First-principles data

P2O2F4 (Cc, No. 9)
functional: r²SCAN+D4
volume of the unit cell: 489.0 Å³
number of atoms in the cell: 32
volume per atom: 15.28 Å³

Cs2ScAgF6 (Fm-3m, No. 225)
functional: DFT-r2SCAN
volume of the unit cell (40 atoms): 722.4 Å³